With DFT-r2SCAN, we obtain for ZrAgLiF6 (P-31c, #163) a unit cell volume of 255.8 Å³, a number of formula units Z of 2 and a volume per atom of 14.21 Å³.

Calculations on thallium niobate (Pm-3m, #221) with DFT-r2SCAN yield a unit cell volume of 66.50 Å³, a number of formula units Z of 1 and a volume per atom of 13.30 Å³.

Calculations on AlFe2Si (P4/mmm, #123) with MACE-MPA-0 (machine-learned potential) yield a unit cell volume (Z = 1) of 43.41 Å³ and a volume per atom of 10.85 Å³.

With DFT-HSE06, we obtain for Al3BN2As2 (Cm, #8) a unit cell volume of 222.2 Å³ and a number of atoms in the cell of 16.

With DFT-r2SCAN, we obtain for Mn5Si3 (I4mm) a unit cell volume of 192.0 Å³ and a number of formula units Z of 2.

With DFT-PBEsol, we obtain for Sn2In3Au3 (Pmm2, #25) a unit cell volume of 178.5 Å³ and a number of atoms in the cell of 8.

Calculations on CaBe3 (P63/mmc) with DFT-r2SCAN yield a unit cell volume of 128.0 Å³ and a number of formula units Z of 2.

With DFT-r2SCAN, we obtain for Ga2Ni4Li3 (P-3m1, #164) a unit cell volume of 102.7 Å³ and a number of formula units Z of 1.

Calculations on W5B21 (P63/m) with PBE0 yield a unit cell volume of 438.4 Å³, a number of formula units Z of 2 and a volume per atom of 8.430 Å³.

With EAM (force field), we obtain for L12 Pd3Pt (Pm-3m) a unit cell volume (4 atoms) of 58.51 Å³.

With HSE06+D3, we obtain for C4H12Br4FeAs (F-43m) a unit cell volume of 1394 Å³ and a number of formula units Z of 4.

Calculations on Nb2TaVGe4Sb4 (I4mm) with DFT-PBEsol yield a unit cell volume of 439.0 Å³ and a number of formula units Z of 2.

With DFT-PBEsol, we obtain for Hg3SnSe2Te2 (P4mm) a unit cell volume (Z = 1) of 207.5 Å³.

With r2SCAN+D3(BJ)+SOC, we obtain for SrBa2O3 (Cmcm, #63) a unit cell volume of 458.0 Å³ and a number of atoms in the cell of 24.

With SevenNet-l3i5 (machine-learned potential), we obtain for Mg2RbBO3Br2 (R32, #155) a unit cell volume (hexagonal axes, Z = 3) of 682.9 Å³.

Calculations on sodium lanthanum oxide (R-3m, #166) with PET-OMat-S (machine-learned potential) yield a unit cell volume (hexagonal axes, Z = 3) of 197.9 Å³.